Simulation summary

We ran HSE06 on Y3As2Bi (P-3m1) (+1.6% biaxial strain in the (0001) plane) and found that its lowest zone-centre optic mode frequency (negative when imaginary) is 81.98 cm⁻¹.

We ran r2SCAN+U on rhombohedral perovskite lanthanum orthochromite and found that its splitting between the top valence band and the next same-spin band is 0.04 eV.

When TaAgRb2Se4 (Fddd) is calculated with r2SCAN+rVV10, the calculated min. direct gap (incl. SOC) is 2.36 eV.

We ran r²SCAN on SnFe2P (Pmmn) and found that its bulk resistivity times mean free path along the axis where the product is largest is 26.6 ×10⁻¹⁶ Ω m².

When C18H32N8O6PtS4 (P-1) is calculated with r²SCAN, the band gap Eg neglecting spin-orbit coupling (r2SCAN) is 1.51 eV.

We ran r2SCAN+SOC on SrLiAs (Pnma) and found that its valence-band spin-orbit splitting ΔSO is 0.27 eV, its magnitude of the valence-band spin splitting is 0.00 meV, its α (VB spin splitting) is 0.00 eV Å, its conduction-band spin splitting is 0.00 meV and its coefficient α of the linear-in-k spin splitting in the conduction band is 0.00 eV Å.

When V2Pd8Al (C2/m) is calculated with r²SCAN, the C44 is 91.6 GPa, the C55 is 37.2 GPa, the C66 is 86.8 GPa, the C15 is -17.4 GPa, the C25 is -3.9 GPa and the C35 is 13.3 GPa.

We ran r²SCAN on Zn2Au2Pd3 (C2/m) and found that its principal EFG component Vzz at the Zn site is 2.33 ×10²¹ V/m², its Zn-site field-gradient asymmetry parameter is 0.11, its size of the Zn NMR quadrupolar coupling CQ is 6.88 MHz and its maximum zinc nuclear quadrupole resonance (NQR) frequency is 2.06 MHz.

When CoCuYBaO5 (P4mm) (calculated at 300 K) is calculated with r2SCAN+U, the median heat-carrier speed in the least thermally conductive direction is 2.0 km/s and the median phonon scattering time for heat-carrying modes in the direction of poorest heat conduction is 15 ps.

We ran MACE-MPA-0 (machine-learned potential) on SnGaAlMgAs4 (I-4) (at 2 GPa) (remark: without LO-TO splitting) and found that its highest Γ-point phonon frequency is 336 cm⁻¹.

When NpMnSr2O6 (P21/c) is calculated with r2SCAN+U shifted to the HSE06 gap, the calculated energy difference ΔE (absorption onset minus band gap) is 0.14 eV, the direct absorption edge (α = 10 μm⁻¹) is 2.54 eV, the α_dir(589 nm) is 0.00 per μm and the maximum theoretical PV efficiency for a 0.5-micrometer-thick absorber (direct absorption only) is 13.8 %.

We ran r²SCAN on AlNi4La2Si (P-3m1) and found that its avg. Bader charge (La) is 1.43 e, its avg. Bader charge (Ni) is -1.01 e, its avg. Bader charge (Al) is 1.48 e and its avg. Bader charge (Si) is -0.30 e.

We ran r2SCAN+SOC on SmSF (P4/nmm) and found that its thermopower S (undoped, a direction, 900 K) is -397 μV K⁻¹ and its Seebeck tensor component Scc at 900 K without doping is -622 μV K⁻¹.

When an Au_i center in low quartz (silicon(IV) oxide) is calculated with r2SCAN with HSE06 band edges (remark: further charges may be stable), the no. of unpaired electrons for defect charge +2 is 1, the no. of unpaired electrons for defect charge +1 is 0.00 and the no. of unpaired electrons for defect charge -1 is 0.00.

When Au2InSnBi (C2/m) is calculated with r2SCAN+rVV10, the width of the hyperbolic frequency range is 0.00 eV and the average interband contribution to Im(ε) in the 800–2500 nm range is 55.

When a V_In center in ordered InAs0.25P0.75 (Amm2) (2a (0, 0, 0), allowed μi giving the lowest defect ΔHf) is calculated with r2SCAN+rVV10 with HSE06 band edges (remark: further charges may be stable), the formation energy with the Fermi level at midgap is 2.34 eV.

We ran r²SCAN on Zn4B6O13 (I-43m) and found that its energy above the convex hull is 0.0 meV per atom, its E_coh is 5.78 eV/atom and its crystal density is 4.27 g cm⁻³.

When C12H24N3O12Tb (R3) is calculated with r2SCAN+rVV10, the heat of formation is -0.81 eV/atom.

We ran HSE06 on a V_Al center in AlZn2O2N (Cmc21) and found that its E(+1/-1) - E_VBM is 1.88 eV, its E_CBM - E(+1/-1) is 1.43 eV and its E(-1/-2) - E_VBM is 3.11 eV.

When Cu2SrGeSe4 (Pmn21) is calculated with HSE06, the calculated band gap is 1.69 eV.

We ran HSE06+SOC on InCdSbTe (R3m) and found that its intrinsic conductivity per unit relaxation time (σ/τ) at T = 300 K is 1.5e-05 ×10¹⁸ per Ω m s, its intrinsic conductivity per unit relaxation time (σ/τ) at T = 600 K is 0.0097 ×10¹⁸ per Ω m s and its intrinsic conductivity per unit relaxation time (σ/τ) at T = 900 K is 0.11 ×10¹⁸ per Ω m s.

We ran r²SCAN on the (111) surface of Th6Mg23 (Fm-3m) (ending in 3 Mg over 3 Th) and found that its electron work function is 3.62 eV.

When In2La3 (Immm) is calculated with r²SCAN, the C11 is 86.6 GPa, the C12 is 36.5 GPa, the C13 is 32.6 GPa, the C22 is 97.3 GPa, the C23 is 32.8 GPa and the C33 is 41.2 GPa.

We ran r2SCAN+rVV10 on melt-quenched amorphous hafnium silicon tantalum oxide (Si/(Hf+Si+Ta) = 0.36, Ta/(Hf+Si+Ta) = 0.09) (remark: a learned potential made the glass) and found that its average Z*(Hf) is 4.69 e, its average Z*(O) is -2.13 e, its average Z*(Si) is 3.53 e and its average Z*(Ta) is 5.30 e.

When ScSb3Te6 (R-3m) is calculated with evGW0 from r2SCAN, the lowest direct quasiparticle bandgap at the evGW₀ level is 1.32 eV.

When a V_O center in K3CO3F (R-3c) is calculated with r2SCAN with HSE06 band edges (remark: further charges may be stable), the ZPL of the conduction-band-to-defect transition (initial charge state +1) is 3.50 eV, the reorganization energy for electron capture by the q = +1 defect is 1.67 eV, the mean phonon energy Eph for capture of an electron by the +1 charge state is 95 meV, the lower limit of the Huang-Rhys parameter for electron capture at q = +1 is 17.5, the configuration-coordinate crossing-point barrier for electron capture by the +1 charge state is 0.50 eV and the vertical emission energy for radiative electron capture by the +1 state is 1.83 eV.

We ran r2SCAN+rVV10 on PdSi(011) [Pnma] on top of BaGeO3(001) [P212121] (remark: this method failed a lab check: work of separation) and found that its ideal work of separation is 1.24 J/m^2.

When Zn2CoSc (Cmcm) is calculated with r²SCAN, the C44 is 52.6 GPa, the C55 is 95.0 GPa and the C66 is 39.7 GPa.

We ran r²SCAN on AlCo4 (I4/m) and found that its width of the hyperbolic frequency range is 0.00 eV and its average interband contribution to Im(ε) in the 800–2500 nm range is 29.

When a W_Sc center in discandium carbide (P-3m1) (1 out of 18) is calculated with r²SCAN, the substitutional energy is 1.23 eV.

When TaZrP (P-62m) is calculated with PBEsol, the lowest zone-centre optic mode frequency (negative when imaginary) is 93.55 cm⁻¹.

We ran r²SCAN on Zn3PdMg4 (P4/mmm) (remark: metallic, and in good metals electrons carry most of the heat) and found that its bulk-to-shear modulus ratio is 2.34, its longitudinal speed of sound is 4.58 km/s, its transverse sound velocity is 2.39 km/s, its Debye-averaged speed of sound is 2.68 km/s, its ΘD is 311 K and its minimum lattice thermal conductivity is 0.79 W m-1 K-1.